Simulation summary

Q: What does r2SCAN meta-GGA give for LaYAu2Si2 (space group #164)?
A: The E above hull is 0.0 meV per atom, the cohesive energy (E_coh) is 4.97 eV per atom, the N(E_F) is 0.36 per eV per atom, the bare electronic specific heat coefficient γ is 5.16 mJ/(mol K²), the calculated density is 8.54 g/cm^3 and the formation energy with SOC is -0.965 eV per atom.

Q: What does PBEsol+DMFT give for LaRh2O6 (space group #162)?
A: The Sommerfeld coefficient γ is 57.051 mJ/(mol K²).

Task: estimate the r2SCAN meta-GGA result for BiSc6S3 (space group #11).
Answer: E above hull 91 meV per atom, cohesive energy (E_coh) 4.91 eV per atom, N(E_F) 0.54 per eV per atom, bare electronic specific heat coefficient γ 12.7 mJ/(mol K²), calculated density 4.59 g/cm^3 and formation energy with SOC -1.373 eV per atom

When BeS (F-43m) is measured, the heat capacity is 34.1 J/(mol K) (298 K) and the standard entropy is 8 cal/(mol K) (298 K).
Q: What does DFT-LDA give for beryllium sulphide (BeS) (space group #136)?
A: The lowest zone-centre optic mode frequency (negative when imaginary) is 63.50 cm^-1, the average linear CTE at 300 K is 4.926 ppm/K, the average Grüneisen parameter at 300 K is 0.664, the C_p at 300 K is 36.20 J/(mol K) and the S(298.15 K) is 31.28 J/(mol K).

Task: estimate the r2SCAN+rVV10 result for Tl3(SeH)4 (space group P-1).
Answer: E above hull 71 meV per atom, cohesive energy (E_coh) 2.61 eV per atom, N(E_F) 0.15 per eV per atom, bare electronic specific heat coefficient γ 3.8 mJ/(mol K²), calculated density 6.15 g/cm^3 and formation energy with SOC -0.105 eV per atom

Task: estimate the r2SCAN meta-GGA result for Au4ZnGa (space group #36).
Answer: E above hull 34 meV per atom, cohesive energy (E_coh) 3.14 eV per atom, N(E_F) 0.24 per eV per atom, bare electronic specific heat coefficient γ 3.42 mJ/(mol K²), calculated density 14.65 g/cm^3 and formation energy with SOC -0.143 eV per atom

Task: estimate the r2SCAN meta-GGA result for CeNiIn4 (space group Cmcm).
Answer: E above hull 0.0 meV per atom, cohesive energy (E_coh) 3.50 eV per atom, N(E_F) 0.40 per eV per atom, bare electronic specific heat coefficient γ 5.70 mJ/(mol K²) and calculated density 8.05 g/cm^3

Task: estimate the r2SCAN meta-GGA result for Ba2AgIn4Sn3 (space group #115).
Answer: E above hull 59 meV per atom, cohesive energy (E_coh) 3.05 eV per atom, N(E_F) 0.37 per eV per atom, bare electronic specific heat coefficient γ 8.8 mJ/(mol K²), calculated density 6.55 g/cm^3 and formation energy with SOC -0.424 eV per atom

Q: What does r2SCAN meta-GGA give for Y3Zn3Ga8 (space group #71)?
A: The E above hull is 42 meV per atom, the cohesive energy (E_coh) is 3.31 eV per atom, the N(E_F) is 0.31 per eV per atom, the bare electronic specific heat coefficient γ is 10.1 mJ/(mol K²) and the calculated density is 6.64 g/cm^3.

Q: What does r2SCAN+U give for Cu2FeF6 (space group #14)?
A: The vibrational contribution to the entropy at 50 K is 18.0 J/(mol K), the vibrational contribution to the entropy at 100 K is 63.0 J/(mol K), the vibrational contribution to the entropy at 200 K is 155.7 J/(mol K), the vibrational contribution to the entropy at 298 K is 228.6 J/(mol K), the vibrational contribution to the entropy at 600 K is 373.5 J/(mol K) and the vibrational contribution to the entropy at 1000 K is 485.1 J/(mol K).

Q: What does r2SCAN+rVV10 give for Hg2OI (space group #15)?
A: The vibrational contribution to the entropy at 50 K is 49.2 J/(mol K), the vibrational contribution to the entropy at 100 K is 93.6 J/(mol K), the vibrational contribution to the entropy at 200 K is 148.4 J/(mol K), the vibrational contribution to the entropy at 298 K is 184.0 J/(mol K), the vibrational contribution to the entropy at 600 K is 250.8 J/(mol K) and the vibrational contribution to the entropy at 1000 K is 300.8 J/(mol K).

Q: What does r2SCAN meta-GGA give for 6H-perovskite Ba3ZrIr2O9?
A: The vibrational contribution to the entropy at 50 K is 30 J/(mol K), the vibrational contribution to the entropy at 100 K is 104 J/(mol K), the vibrational contribution to the entropy at 200 K is 243 J/(mol K), the vibrational contribution to the entropy at 298 K is 354 J/(mol K), the vibrational contribution to the entropy at 600 K is 586 J/(mol K) and the vibrational contribution to the entropy at 1000 K is 770 J/(mol K).

Q: What does PBEsol+DMFT give for La4Ni4Ge2AsP (space group #44)?
A: The Sommerfeld coefficient γ is 16.75 mJ/(mol K²).

Q: What does r2SCAN meta-GGA give for MnFe3Ni6 (space group #11)?
A: The E above hull is 25 meV per atom, the cohesive energy (E_coh) is 4.64 eV per atom, the N(E_F) is 0.53 per eV per atom, the bare electronic specific heat coefficient γ is 12.5 mJ/(mol K²) and the calculated density is 8.50 g/cm^3.

Q: What does r2SCAN meta-GGA give for CaLaRhPt (space group #38)?
A: The E above hull is 47 meV per atom, the cohesive energy (E_coh) is 5.15 eV per atom, the N(E_F) is 0.18 per eV per atom, the bare electronic specific heat coefficient γ is 1.68 mJ/(mol K²), the calculated density is 8.51 g/cm^3 and the formation energy with SOC is -0.835 eV per atom.

Task: estimate the r2SCAN meta-GGA result for Zn2SnGeP4 (space group #82).
Answer: vibrational contribution to the entropy at 50 K 20.8 J/(mol K), vibrational contribution to the entropy at 100 K 68.0 J/(mol K), vibrational contribution to the entropy at 200 K 155.2 J/(mol K), vibrational contribution to the entropy at 298 K 221.6 J/(mol K), vibrational contribution to the entropy at 600 K 352.0 J/(mol K) and vibrational contribution to the entropy at 1000 K 452.0 J/(mol K)

Task: estimate the r2SCAN+rVV10 result for CrTeSe4 (space group C2/m).
Answer: isochoric heat capacity C_V at T = 50 K 49.8 J/(mol K), isochoric heat capacity C_V at T = 100 K 102.6 J/(mol K), isochoric heat capacity C_V at T = 200 K 134.4 J/(mol K), isochoric heat capacity C_V at T = 298 K 142.2 J/(mol K), isochoric heat capacity C_V at T = 600 K 147.6 J/(mol K) and isochoric heat capacity C_V at T = 1000 K 148.8 J/(mol K)

Q: What does r2SCAN meta-GGA give for La2Ni3PtP4 (space group P-4m2)?
A: The E above hull is 61 meV per atom, the cohesive energy (E_coh) is 5.18 eV per atom, the N(E_F) is 0.39 per eV per atom, the bare electronic specific heat coefficient γ is 9.2 mJ/(mol K²), the calculated density is 7.99 g/cm^3 and the formation energy with SOC is -1.068 eV per atom.

Q: What does PBEsol+DMFT give for WVCSi (space group #25)?
A: The Sommerfeld coefficient γ is 5.744 mJ/(mol K²).

Q: What does r2SCAN+rVV10 give for Fe2TaS3 (space group #11)?
A: The E above hull is 158 meV per atom, the cohesive energy (E_coh) is 5.24 eV per atom, the N(E_F) is 0.22 per eV per atom, the bare electronic specific heat coefficient γ is 3.12 mJ/(mol K²), the calculated density is 5.95 g/cm^3 and the formation energy with SOC is -0.672 eV per atom.

Task: estimate the r2SCAN meta-GGA result for AgScS2 (space group #12).
Answer: vibrational contribution to the entropy at 50 K 24.4 J/(mol K), vibrational contribution to the entropy at 100 K 53.6 J/(mol K), vibrational contribution to the entropy at 200 K 102.8 J/(mol K), vibrational contribution to the entropy at 298 K 137.6 J/(mol K), vibrational contribution to the entropy at 600 K 204.4 J/(mol K) and vibrational contribution to the entropy at 1000 K 254.8 J/(mol K)

Task: estimate the r2SCAN meta-GGA result for Hf4Zr3In (space group #71).
Answer: E above hull 48 meV per atom, cohesive energy (E_coh) 5.72 eV per atom, N(E_F) 0.98 per eV per atom, bare electronic specific heat coefficient γ 18.48 mJ/(mol K²), calculated density 10.17 g/cm^3 and formation energy with SOC -0.104 eV per atom

Task: estimate the PBEsol+DMFT result for NiAgGa4 (space group #123) (under uniaxial strain of -3% in the [001] direction).
Answer: Sommerfeld coefficient γ 4.932 mJ/(mol K²)

Task: estimate the r2SCAN meta-GGA result for yttrium heptatantalate (YTa7O19) (space group #188).
Answer: vibrational contribution to the entropy at 50 K 40 J/(mol K), vibrational contribution to the entropy at 100 K 138 J/(mol K), vibrational contribution to the entropy at 200 K 348 J/(mol K), vibrational contribution to the entropy at 298 K 529 J/(mol K), vibrational contribution to the entropy at 600 K 926 J/(mol K) and vibrational contribution to the entropy at 1000 K 1250 J/(mol K)

Task: estimate the r2SCAN+rVV10 result for HfSnSe4 (space group #10).
Answer: E above hull 56 meV per atom, cohesive energy (E_coh) 4.43 eV per atom, N(E_F) 0.12 per eV per atom, bare electronic specific heat coefficient γ 1.68 mJ/(mol K²), calculated density 6.53 g/cm^3 and formation energy with SOC -0.936 eV per atom

Q: What does r2SCAN meta-GGA give for Ca3Zn2Sn (space group #65)?
A: The E above hull is 138 meV per atom, the cohesive energy (E_coh) is 2.48 eV per atom, the N(E_F) is 0.54 per eV per atom, the bare electronic specific heat coefficient γ is 7.68 mJ/(mol K²), the calculated density is 3.97 g/cm^3 and the formation energy with SOC is -0.404 eV per atom.

Q: What does PBEsol+DMFT give for HfCoPdIn (space group #216)?
A: The Sommerfeld coefficient γ is 17.504 mJ/(mol K²).

Q: What does PBEsol+DMFT give for Mo2Co5Rh (space group #38) ((010) plane strained biaxially by +1%)?
A: The Sommerfeld coefficient γ is 35.472 mJ/(mol K²).

Task: estimate the r2SCAN meta-GGA result for ScHf2ZrN4 (space group #10).
Answer: E above hull 23 meV per atom, cohesive energy (E_coh) 7.22 eV per atom, N(E_F) 0.27 per eV per atom, bare electronic specific heat coefficient γ 5.04 mJ/(mol K²), calculated density 9.79 g/cm^3 and formation energy with SOC -2.015 eV per atom

As measured, Mo (Im-3m) has a Sommerfeld coefficient of 1.83 mJ/(mol K²) (natural isotopic composition).
Q: What does PBEsol+DMFT give for molybdenum (Mo)?
A: The Sommerfeld coefficient γ is 1.500 mJ/(mol K²).

Task: estimate the r2SCAN+rVV10 result for amorphous (HfO2)0.5(MgO)0.5 (remark: a learned potential made the glass).
Answer: vibrational contribution to the entropy at 300 K 2.26 k_B per atom and zero-point energy (ZPE) 69.2 meV per atom

Q: What does r2SCAN meta-GGA give for VMnRh6 (space group #123)?
A: The E above hull is 0.0 meV per atom, the cohesive energy (E_coh) is 5.40 eV per atom, the N(E_F) is 0.89 per eV per atom, the bare electronic specific heat coefficient γ is 16.72 mJ/(mol K²) and the calculated density is 11.05 g/cm^3.